Simulation summary

Sc<sub>3</sub>Se<sub>2</sub>S [Immm] by r²SCAN -> interband contribution to ε<sub>2</sub> at 0.5 eV 12, interband contribution to ε<sub>2</sub> at 0.75 eV 23, interband contribution to ε<sub>2</sub> at 1 eV 23, interband contribution to ε<sub>2</sub> at 1.25 eV 17, interband contribution to ε<sub>2</sub> at 1.5 eV 8.8, interband contribution to ε<sub>2</sub> at 2 eV 5.2
CdSnBi2 [Fm-3m] by r²SCAN+rVV10 -> interband contribution to ε<sub>2</sub> at 0.5 eV 41, interband contribution to ε<sub>2</sub> at 0.75 eV 60, interband contribution to ε<sub>2</sub> at 1 eV 61, interband contribution to ε<sub>2</sub> at 1.25 eV 35, interband contribution to ε<sub>2</sub> at 1.5 eV 27, interband contribution to ε<sub>2</sub> at 2 eV 48
TiPdZn [P63/mmc] by r²SCAN -> interband contribution to ε<sub>2</sub> at 3 eV 9.7, interband contribution to ε<sub>2</sub> at 5 eV 8.2
CaRu<sub>2</sub>CP [Cmcm] by r²SCAN -> interband contribution to ε<sub>2</sub> at 3 eV 17, interband contribution to ε<sub>2</sub> at 5 eV 7.2
YAuBi<sub>2</sub> [P4/nmm] by r²SCAN+rVV10 -> interband contribution to ε<sub>2</sub> at 3 eV 13, interband contribution to ε<sub>2</sub> at 5 eV 6.8
La<sub>2</sub>Pd<sub>2</sub>SiP [P-6m2] by r²SCAN -> interband contribution to ε<sub>2</sub> at 0.5 eV 21, interband contribution to ε<sub>2</sub> at 0.75 eV 29, interband contribution to ε<sub>2</sub> at 1 eV 31, interband contribution to ε<sub>2</sub> at 1.25 eV 23, interband contribution to ε<sub>2</sub> at 1.5 eV 14, interband contribution to ε<sub>2</sub> at 2 eV 13
Y<sub>2</sub>Ni<sub>3</sub>Cu [P6<sub>3</sub>/mmc] by r²SCAN -> interband contribution to ε<sub>2</sub> at 3 eV 13, interband contribution to ε<sub>2</sub> at 5 eV 6.0
Mg<sub>7</sub>Ag<sub>2</sub>In [P3m1] by r²SCAN -> interband contribution to ε<sub>2</sub> at 3 eV 6.5, interband contribution to ε<sub>2</sub> at 5 eV 1.5
Zr<sub>2</sub>ZnSb<sub>3</sub> [P-4m2] by r²SCAN -> interband contribution to ε<sub>2</sub> at 3 eV 19, interband contribution to ε<sub>2</sub> at 5 eV 13
SrIrPdIn2 [P4/nmm] by r²SCAN -> interband contribution to ε<sub>2</sub> at 3 eV 7.1, interband contribution to ε<sub>2</sub> at 5 eV 3.7
Nb<sub>2</sub>Ni<sub>9</sub>Au [P4/mmm] by r²SCAN -> interband contribution to ε<sub>2</sub> at 3 eV 20, interband contribution to ε<sub>2</sub> at 5 eV 7.2
Sc3AgAu2 [P-3m1] by r²SCAN -> interband contribution to ε<sub>2</sub> at 3 eV 8.0, interband contribution to ε<sub>2</sub> at 5 eV 7.2
La3Mg3PtIn2 [P-62m] by r²SCAN -> interband contribution to ε<sub>2</sub> at 0.5 eV 81, interband contribution to ε<sub>2</sub> at 0.75 eV 37, interband contribution to ε<sub>2</sub> at 1 eV 30, interband contribution to ε<sub>2</sub> at 1.25 eV 23, interband contribution to ε<sub>2</sub> at 1.5 eV 20, interband contribution to ε<sub>2</sub> at 2 eV 21
Pt<sub>9</sub>AgSn<sub>2</sub> [P4/mmm] by r²SCAN -> interband contribution to ε<sub>2</sub> at 3 eV 16, interband contribution to ε<sub>2</sub> at 5 eV 6.2
PbEu2S3 [P-3m1] by r²SCAN+rVV10 -> interband contribution to ε<sub>2</sub> at 0.5 eV 7.4, interband contribution to ε<sub>2</sub> at 0.75 eV 5.4, interband contribution to ε<sub>2</sub> at 1 eV 4.1, interband contribution to ε<sub>2</sub> at 1.25 eV 4.4, interband contribution to ε<sub>2</sub> at 1.5 eV 4.6, interband contribution to ε<sub>2</sub> at 2 eV 3.0
La<sub>3</sub>Ir<sub>7</sub>Ga<sub>2</sub> [R-3m] by r²SCAN -> interband contribution to ε<sub>2</sub> at 0.5 eV 77, interband contribution to ε<sub>2</sub> at 0.75 eV 64, interband contribution to ε<sub>2</sub> at 1 eV 53, interband contribution to ε<sub>2</sub> at 1.25 eV 44, interband contribution to ε<sub>2</sub> at 1.5 eV 49, interband contribution to ε<sub>2</sub> at 2 eV 28